Simulation summary

With r2SCAN + spin-orbit coupling, we obtain for p-type conduction in Sr2Zn2Sb2O (space group P63/mmc) (remark: The undoped crystal's own electrons and holes change the coefficient by 10 μV/K or more up to 10¹⁸ per cm³ at 900 K, and the second set's often at heavier doping and lower temperature too. Those values hang on the gap, and on giving electrons and holes the same relaxation time. r2SCAN usually makes a gap too narrow. HSE06 gives these bands a gap of 0.94 eV) a thermoelectric power at 600 K and a carrier density of 1e+18 cm⁻³ of 413 μV/K, a thermoelectric power at 600 K and a carrier density of 1e+19 cm⁻³ of 227 μV/K and a thermoelectric power at 600 K and a carrier density of 1e+20 cm⁻³ of 95 μV/K.